First-principles data

PBEsol+DMFT predicts that Al₄CoGd₂Si₂ [I4/mmm, #139] ([110], [001] shear strain component = +4.5%) has an electronic specific-heat coefficient γ of 5.724 mJ/(mol K²).